Interstitial hydrogen in rhombohedral Ba2NH (barium nitride hydride) (No. 166) was studied in r2SCAN with HSE06 band edges, where its transition level above valence band (+1/-1) equals 1.68 eV and its transition level below conduction band (+1/-1) equals 0.31 eV.